DFT results

Au3ScO6 (P-1) (at 300 K) was studied in r²SCAN, where its cubic anharmonicity of the forces at classical thermal amplitudes as a percentage of the harmonic term equals 14, its percentage contribution of four-phonon processes to the scattering of heat-carrying phonons equals 12 and its percentage contribution of tunneling to thermal conductivity equals 2. Ba2Gd(CO3)2F3 (Pbcn) (at 300 K) was studied in r²SCAN, where its cubic anharmonicity of the forces at classical thermal amplitudes as a percentage of the harmonic term equals 14, its percentage contribution of four-phonon processes to the scattering of heat-carrying phonons equals 17 and its percentage contribution of tunneling to thermal conductivity equals 21. Ba₃Te₂S (P3̄m1) (at a temperature of 300 K) was studied in r2SCAN+rVV10, where its cubic anharmonicity of the forces at classical thermal amplitudes as a percentage of the harmonic term equals 20, its percentage contribution of four-phonon processes to the scattering of heat-carrying phonons equals 10 and its percentage contribution of tunneling to thermal conductivity equals 3. Within r2SCAN+U, triclinic bismuth nickelate (at a temperature of 600 K) is found to have a cubic anharmonicity of the forces at classical thermal amplitudes as a percentage of the harmonic term of 22, a percentage contribution of four-phonon processes to the scattering of heat-carrying phonons of 11 and a percentage contribution of tunneling to thermal conductivity of 30. Within r2SCAN+rVV10, Ba₄ZrSe₆ (R3̄c) (at a temperature of 300 K) is found to have a cubic anharmonicity of the forces at classical thermal amplitudes as a percentage of the harmonic term of 18, a percentage contribution of four-phonon processes to the scattering of heat-carrying phonons of 5 and a percentage contribution of tunneling to thermal conductivity of 15. Ga₂Se₅ (I4/m) (at a temperature of 300 K) was studied in r2SCAN+rVV10, where its cubic anharmonicity of the forces at classical thermal amplitudes as a percentage of the harmonic term equals 16, its percentage contribution of four-phonon processes to the scattering of heat-carrying phonons equals 9 and its percentage contribution of tunneling to thermal conductivity equals 3. NiGaS₂ (I2₁2₁2₁) (at a temperature of 600 K) was studied in r²SCAN, where its cubic anharmonicity of the forces at classical thermal amplitudes as a percentage of the harmonic term equals 30, its percentage contribution of four-phonon processes to the scattering of heat-carrying phonons equals 22 and its percentage contribution of tunneling to thermal conductivity equals 11. InGa2N3 (Cmc21) (at 300 K) was studied in r²SCAN, where its cubic anharmonicity of the forces at classical thermal amplitudes as a percentage of the harmonic term equals 15, its percentage contribution of four-phonon processes to the scattering of heat-carrying phonons equals 4 and its percentage contribution of tunneling to thermal conductivity equals 0.00. SrLa2O4 (Fd-3m) (at 600 K) was studied in r²SCAN, where its cubic anharmonicity of the forces at classical thermal amplitudes as a percentage of the harmonic term equals 23, its percentage contribution of four-phonon processes to the scattering of heat-carrying phonons equals 9 and its percentage contribution of tunneling to thermal conductivity equals 11. K₂Zr(BO₃)₂ (R3̄m) (at a temperature of 600 K) was studied in r²SCAN, where its cubic anharmonicity of the forces at classical thermal amplitudes as a percentage of the harmonic term equals 21, its percentage contribution of four-phonon processes to the scattering of heat-carrying phonons equals 39 and its percentage contribution of tunneling to thermal conductivity equals 29. Pr₃WO₆(BO₃) (P6₃) (at a temperature of 300 K) was studied in r²SCAN, where its cubic anharmonicity of the forces at classical thermal amplitudes as a percentage of the harmonic term equals 14, its percentage contribution of four-phonon processes to the scattering of heat-carrying phonons equals 9 and its percentage contribution of tunneling to thermal conductivity equals 16. Within r²SCAN, diopside-type CaMgGe₂O₆ (at a temperature of 600 K) is found to have a cubic anharmonicity of the forces at classical thermal amplitudes as a percentage of the harmonic term of 22, a percentage contribution of four-phonon processes to the scattering of heat-carrying phonons of 13 and a percentage contribution of tunneling to thermal conductivity of 24. Within r2SCAN+rVV10, Ba6SbP3 (P21/m) (at 300 K) is found to have a cubic anharmonicity of the forces at classical thermal amplitudes as a percentage of the harmonic term of 20, a percentage contribution of four-phonon processes to the scattering of heat-carrying phonons of 6 and a percentage contribution of tunneling to thermal conductivity of 17. Within r2SCAN+U, CaNiRuO₆ (C2) (at a temperature of 600 K) is found to have a cubic anharmonicity of the forces at classical thermal amplitudes as a percentage of the harmonic term of 23, a percentage contribution of four-phonon processes to the scattering of heat-carrying phonons of 12 and a percentage contribution of tunneling to thermal conductivity of 18. Within r²SCAN, Na₂CeS₃ (C2/m) (at a temperature of 300 K) is found to have a cubic anharmonicity of the forces at classical thermal amplitudes as a percentage of the harmonic term of 20, a percentage contribution of four-phonon processes to the scattering of heat-carrying phonons of 12 and a percentage contribution of tunneling to thermal conductivity of 11. Within r²SCAN, Nb₃O₇F (Cm) (at a temperature of 600 K) is found to have a cubic anharmonicity of the forces at classical thermal amplitudes as a percentage of the harmonic term of 20, a percentage contribution of four-phonon processes to the scattering of heat-carrying phonons of 19 and a percentage contribution of tunneling to thermal conductivity of 23. PbFCl-type calcium hydride bromide (at a temperature of 300 K) was studied in r2SCAN+rVV10, where its cubic anharmonicity of the forces at classical thermal amplitudes as a percentage of the harmonic term equals 19, its percentage contribution of four-phonon processes to the scattering of heat-carrying phonons equals 7 and its percentage contribution of tunneling to thermal conductivity equals 3. GdCuS₂ (P2₁/c) (at a temperature of 300 K) was studied in r²SCAN, where its cubic anharmonicity of the forces at classical thermal amplitudes as a percentage of the harmonic term equals 20, its percentage contribution of four-phonon processes to the scattering of heat-carrying phonons equals 17 and its percentage contribution of tunneling to thermal conductivity equals 13. Within r²SCAN, CaBiO₂Cl (P2₁/m) (at a temperature of 600 K) is found to have a cubic anharmonicity of the forces at classical thermal amplitudes as a percentage of the harmonic term of 25, a percentage contribution of four-phonon processes to the scattering of heat-carrying phonons of 16 and a percentage contribution of tunneling to thermal conductivity of 18. SrIn₂As₂ (P6₃/mmc) (at a temperature of 600 K) was studied in r2SCAN+rVV10, where its cubic anharmonicity of the forces at classical thermal amplitudes as a percentage of the harmonic term equals 27, its percentage contribution of four-phonon processes to the scattering of heat-carrying phonons equals 13 and its percentage contribution of tunneling to thermal conductivity equals 5. CsMnS₃ (P1̄) (at a temperature of 300 K) was studied in r2SCAN+rVV10, where its cubic anharmonicity of the forces at classical thermal amplitudes as a percentage of the harmonic term equals 23, its percentage contribution of four-phonon processes to the scattering of heat-carrying phonons equals 20 and its percentage contribution of tunneling to thermal conductivity equals 23. huntite-type YGa3(BO3)4 (R32) (at 600 K) was studied in r²SCAN, where its cubic anharmonicity of the forces at classical thermal amplitudes as a percentage of the harmonic term equals 18, its percentage contribution of four-phonon processes to the scattering of heat-carrying phonons equals 23 and its percentage contribution of tunneling to thermal conductivity equals 31. Within r²SCAN, strontium orthogermanate (Sr₂GeO₄) (Pna2₁) (at a temperature of 300 K) is found to have a cubic anharmonicity of the forces at classical thermal amplitudes as a percentage of the harmonic term of 17, a percentage contribution of four-phonon processes to the scattering of heat-carrying phonons of 12 and a percentage contribution of tunneling to thermal conductivity of 41. InGaO₃ (R3̄) (at a temperature of 300 K) was studied in r²SCAN, where its cubic anharmonicity of the forces at classical thermal amplitudes as a percentage of the harmonic term equals 14, its percentage contribution of four-phonon processes to the scattering of heat-carrying phonons equals 4 and its percentage contribution of tunneling to thermal conductivity equals 3. Within r²SCAN, SrAu₂P₄ (Fddd) (at a temperature of 600 K) is found to have a cubic anharmonicity of the forces at classical thermal amplitudes as a percentage of the harmonic term of 26, a percentage contribution of four-phonon processes to the scattering of heat-carrying phonons of 19 and a percentage contribution of tunneling to thermal conductivity of 19. Within r2SCAN+rVV10, Nb₃Te₄ (P6₃/m) (at a temperature of 300 K) is found to have a cubic anharmonicity of the forces at classical thermal amplitudes as a percentage of the harmonic term of 16, a percentage contribution of four-phonon processes to the scattering of heat-carrying phonons of 3 and a percentage contribution of tunneling to thermal conductivity of 4. Within r2SCAN+rVV10, Ba₂ZnAs₂ (Cmc2₁) (at a temperature of 600 K) is found to have a cubic anharmonicity of the forces at classical thermal amplitudes as a percentage of the harmonic term of 29, a percentage contribution of four-phonon processes to the scattering of heat-carrying phonons of 9 and a percentage contribution of tunneling to thermal conductivity of 15. Within r²SCAN, ordered Hg₀.₂₅Cd₀.₇₅O (Pmn2₁) (at a temperature of 300 K) is found to have a cubic anharmonicity of the forces at classical thermal amplitudes as a percentage of the harmonic term of 26, a percentage contribution of four-phonon processes to the scattering of heat-carrying phonons of 23 and a percentage contribution of tunneling to thermal conductivity of 15. Within r2SCAN+rVV10, RbDy₂Cl₇ (Pnma) (at a temperature of 300 K) is found to have a cubic anharmonicity of the forces at classical thermal amplitudes as a percentage of the harmonic term of 20, a percentage contribution of four-phonon processes to the scattering of heat-carrying phonons of 23 and a percentage contribution of tunneling to thermal conductivity of 34. tetragonal niobium oxyphosphate (at a temperature of 600 K) was studied in r²SCAN, where its cubic anharmonicity of the forces at classical thermal amplitudes as a percentage of the harmonic term equals 18, its percentage contribution of four-phonon processes to the scattering of heat-carrying phonons equals 23 and its percentage contribution of tunneling to thermal conductivity equals 9. Within r²SCAN, TmCuS₂ (Pnma) (at a temperature of 300 K) is found to have a cubic anharmonicity of the forces at classical thermal amplitudes as a percentage of the harmonic term of 22, a percentage contribution of four-phonon processes to the scattering of heat-carrying phonons of 19 and a percentage contribution of tunneling to thermal conductivity of 9. Within r²SCAN, Nd₂Tc₂O₇ (Fd3̄m) (at a temperature of 600 K) is found to have a cubic anharmonicity of the forces at classical thermal amplitudes as a percentage of the harmonic term of 20, a percentage contribution of four-phonon processes to the scattering of heat-carrying phonons of 20 and a percentage contribution of tunneling to thermal conductivity of 26.